DFT (r2SCAN) predicts that recoil-free γ-ray resonance absorption by antimony-121 in La2ScPd4Sb3 [P-4m2, #115] has a mean isomer shift δ with respect to InSb of 2.02 mm/s.